crystal & symmetry & theory & result \\
\hline
orthorhombic BiCr2SbO8 & Cmmm & r2SCAN+U & abs(C_Q) for Cr 6.74 MHz; maximum chromium nuclear quadrupole resonance (NQR) frequency 3.37 MHz; main component V_zz of the EFG tensor at Sb -7.20 ×10²¹ V/m²; quadrupole asymmetry parameter for antimony 0.94; abs(C_Q) for Sb 94.5 MHz; maximum antimony nuclear quadrupole resonance (NQR) frequency 25.2 MHz \\
trigonal CsKNaSb & P-3m1 & r2SCAN+rVV10 & abs(C_Q) for K 0.922 MHz; maximum potassium nuclear quadrupole resonance (NQR) frequency 0.461 MHz; main component V_zz of the EFG tensor at Na 1.76 ×10²¹ V/m²; quadrupole asymmetry parameter for sodium 0.00; abs(C_Q) for Na 4.42 MHz; maximum sodium nuclear quadrupole resonance (NQR) frequency 2.21 MHz \\
tetragonal BaMgPt2Sn & I-4m2 & DFT (r2SCAN) & abs(C_Q) for Mg 3.34 MHz; maximum magnesium nuclear quadrupole resonance (NQR) frequency 1.00 MHz; main component V_zz of the EFG tensor at Sn -3.39 ×10²¹ V/m²; quadrupole asymmetry parameter for tin 0.00 \\
LiIn2S3I & Cm & r2SCAN+rVV10 & abs(C_Q) for I 936 MHz; maximum iodine nuclear quadrupole resonance (NQR) frequency 273 MHz \\
triclinic C15H12N4OS & P-1 & r2SCAN+rVV10 & abs(C_Q) for S 33.0 MHz; maximum sulfur nuclear quadrupole resonance (NQR) frequency 18.6 MHz \\
tetragonal Rb2CuCl2F4 & I4/mmm & DFT (r2SCAN) & abs(C_Q) for Cu 6.72 MHz; maximum copper nuclear quadrupole resonance (NQR) frequency 3.36 MHz; main component V_zz of the EFG tensor at Cl 52.6 ×10²¹ V/m²; quadrupole asymmetry parameter for chlorine 0.00; abs(C_Q) for Cl 104 MHz; maximum chlorine nuclear quadrupole resonance (NQR) frequency 52.0 MHz \\
monoclinic CaZnTi2O6 & C2/c & DFT (r2SCAN) & abs(C_Q) for Zn 18.0 MHz; maximum zinc nuclear quadrupole resonance (NQR) frequency 5.40 MHz; main component V_zz of the EFG tensor at Ti -2.53 ×10²¹ V/m²; quadrupole asymmetry parameter for titanium 0.24; abs(C_Q) for Ti 15.1 MHz; maximum titanium nuclear quadrupole resonance (NQR) frequency 3.22 MHz \\
Zr2Ni9In & P4/mmm & DFT (r2SCAN) & abs(C_Q) for In 2.79 MHz; maximum indium nuclear quadrupole resonance (NQR) frequency 0.466 MHz \\